| Crystal | Space group | Method | Result |
|---|---|---|---|
| orthorhombic Sr2MnGaO5 | Fmmm | r2SCAN+U shifted to the HSE06 gap | static refractive index n(0) 1.94; ε_∞ 3.77; index of refraction at 589 nm 1.99; birefringence in the long-wavelength limit 0.076; optical birefringence at 589 nm 0.101; constringence 22 |
| tetragonal CuMg30NbO32 | P4/mmm | r2SCAN shifted to the HSE06 gap | static refractive index n(0) 1.74; ε_∞ 3.02; index of refraction at 589 nm 1.76; birefringence in the long-wavelength limit 0.034; optical birefringence at 589 nm 0.045; direct optical absorption onset E_onset at 1 μm⁻¹ 3.93 eV |
| tetragonal cesium lead bromide | P4/mbm | r2SCAN shifted to the HSE06 gap+SOC | static refractive index n(0) 2.13; ε_∞ 4.55; index of refraction at 589 nm 2.38; birefringence in the long-wavelength limit 0.069; optical birefringence at 589 nm 0.145; direct optical absorption onset E_onset at 1 μm⁻¹ 1.46 eV |
| rhombohedral CsAuCl2 | R-3m | r2SCAN+rVV10 shifted to the HSE06 gap | static refractive index n(0) 1.56; ε_∞ 2.43; index of refraction at 589 nm 1.58; birefringence in the long-wavelength limit 0.142; optical birefringence at 589 nm 0.152; constringence 38 |
| C12H22Er2O23 | P1 | r2SCAN+rVV10 shifted to the HSE06 gap | static refractive index n(0) 1.59; ε_∞ 2.54; index of refraction at 589 nm 1.61; birefringence in the long-wavelength limit 0.046; optical birefringence at 589 nm 0.049; constringence 64 |
| trigonal SrCaMnF6 | P312 | r2SCAN+U shifted to the HSE06 gap | static refractive index n(0) 1.45; ε_∞ 2.10; index of refraction at 589 nm 1.46; birefringence in the long-wavelength limit 0.027; optical birefringence at 589 nm 0.027; constringence 85 |
| Cd4ZnS5 | R3m | r2SCAN shifted to the HSE06 gap | static refractive index n(0) 2.29; ε_∞ 5.26; index of refraction at 589 nm 2.49; birefringence in the long-wavelength limit 0.019; optical birefringence at 589 nm 0.005; direct optical absorption onset E_onset at 1 μm⁻¹ 2.24 eV |
| trigonal potassium indium tungstate | P-3m1 | r2SCAN shifted to the HSE06 gap | static refractive index n(0) 1.75; ε_∞ 3.07; index of refraction at 589 nm 1.78; birefringence in the long-wavelength limit 0.044; optical birefringence at 589 nm 0.047; constringence 41 |